{"formula": "LaRhH6", "sg": "R-3m", "xc": "vdW-DF3-opt1", "conventional cell volume (hexagonal axes, 24 atoms) [Å³]": 215.3}
{"formula": "Lu4Ti2MgZnN2", "sg": "I4/mmm", "xc": "HISS", "conventional cell volume [Å³]": 365.4, "number of formula units Z": 2}
{"formula": "KScNb2O6", "sg": "P4/mmm", "xc": "PBE", "conventional cell volume [Å³]": 128.3, "number of formula units Z": 1, "volume per atom [Å³]": 12.83}
{"formula": "Ag2FeTeO6", "sg": "P1", "xc": "r²SCAN", "conventional cell volume (Z = 1) [Å³]": 128.8, "volume per atom [Å³]": 12.88}
{"formula": "Pb2HfSnO6", "sg": "Pmm2", "xc": "PBE", "conventional cell volume [Å³]": 144.6, "number of formula units Z": 1, "volume per atom [Å³]": 14.46}
{"formula": "Bi12CdO20", "sg": "I23", "xc": "r²SCAN", "conventional cell volume (66 atoms) [Å³]": 1049}
{"formula": "Li3TaO4", "sg": "C2/m", "xc": "WC", "conventional cell volume [Å³]": 149.5, "number of formula units Z": 2}
{"formula": "MoSi2-type Ti2Zn", "xc": "r²SCAN", "conventional cell volume [Å³]": 96.48, "number of formula units Z": 2, "volume per atom [Å³]": 16.08}
{"formula": "In3GaN4", "sg": "R3m", "xc": "PET-OMat-S (machine-learned potential)", "conventional cell volume (hexagonal axes) [Å³]": 360.4, "number of formula units Z": 3, "volume per atom [Å³]": 15.02}
{"formula": "Cu2Ga2Al", "sg": "P-3m1", "xc": "r²SCAN", "conventional cell volume (Z = 1) [Å³]": 73.75}
{"formula": "ScTe2", "sg": "P-1", "xc": "HSE06", "conventional cell volume (6 atoms) [Å³]": 185.0}
{"formula": "K2SiP2", "sg": "Ibam", "xc": "LAK", "conventional cell volume [Å³]": 539.2, "number of atoms in the cell": 20}
{"formula": "Sr2TiZrO6", "sg": "Fm-3m", "xc": "PBEsol", "conventional cell volume [Å³]": 516.6, "number of formula units Z": 4}
{"formula": "YNiSb2", "sg": "P4/nmm", "xc": "r²SCAN", "conventional cell volume (Z = 2) [Å³]": 178.1, "volume per atom [Å³]": 22.26}
{"formula": "rutile-type IrO2", "xc": "HSE06", "conventional cell volume [Å³]": 62.67, "number of formula units Z": 2}
{"formula": "LaGd2Pb9", "sg": "P-3m1", "xc": "SevenNet-l3i5 (machine-learned potential)", "conventional cell volume [Å³]": 360.7, "number of atoms in the cell": 12}
{"formula": "MnCrAl", "sg": "P4/nmm", "xc": "HSE06", "conventional cell volume (6 atoms) [Å³]": 70.35}
{"formula": "NiPd3Au3Al", "sg": "Ama2", "xc": "SevenNet-0 (machine-learned potential)", "remark": "doubtful: it relaxed to a cell whose proportions differ from the given one's by over 8%", "conventional cell volume [Å³]": 500.8, "number of formula units Z": 4}
{"formula": "La4Sc4BO11", "sg": "C2/m", "xc": "r²SCAN", "conventional cell volume (40 atoms) [Å³]": 560.8}
{"formula": "BiSnSiPS6", "sg": "R3", "xc": "r²SCAN", "conventional cell volume (hexagonal axes) [Å³]": 789.6, "number of atoms in the cell": 30, "volume per atom [Å³]": 26.32}
{"formula": "BaAgAs", "sg": "P4/nmm", "xc": "r2SCAN+rVV10", "conventional cell volume [Å³]": 161.3, "number of formula units Z": 2}
{"formula": "Bi8RuSb3S16Br4", "sg": "C2/m", "xc": "r2SCAN+rVV10", "conventional cell volume (64 atoms) [Å³]": 1532}
{"formula": "Fe2Al3", "sg": "I4/mmm", "xc": "r²SCAN", "conventional cell volume [Å³]": 124.2, "number of formula units Z": 2}
{"formula": "HfSnO4", "sg": "I41/amd", "xc": "PBE", "conventional cell volume [Å³]": 318.0, "number of atoms in the cell": 24}
{"formula": "Hf2V2C3", "sg": "C2/m", "xc": "r²SCAN", "conventional cell volume [Å³]": 169.0, "number of atoms in the cell": 14}
{"formula": "rock-salt YbS", "xc": "LDA", "conventional cell volume (Z = 4) [Å³]": 157.0}
{"formula": "In2AlNSb2", "sg": "F222", "xc": "PBEsol", "conventional cell volume (Z = 4) [Å³]": 510.4}
{"formula": "ScZrPd4Ga2", "sg": "P-6m2", "xc": "r2SCAN+SOC", "conventional cell volume (Z = 1) [Å³]": 136.0}
{"formula": "Ba2SmPaO6", "sg": "Fm-3m", "xc": "MACE-MPA-0 (machine-learned potential)", "conventional cell volume (Z = 4) [Å³]": 722.8}
{"formula": "Sn2GeSeTe2", "sg": "P3m1", "xc": "r²SCAN", "conventional cell volume [Å³]": 177.8, "number of atoms in the cell": 6}
{"formula": "Nb3TaC3", "sg": "R3m", "xc": "r²SCAN", "conventional cell volume (hexagonal axes, 21 atoms) [Å³]": 261.7, "volume per atom [Å³]": 12.46}
{"formula": "Nb10CoRh", "sg": "C2/m", "xc": "HISS", "conventional cell volume [Å³]": 401.3, "number of atoms in the cell": 24}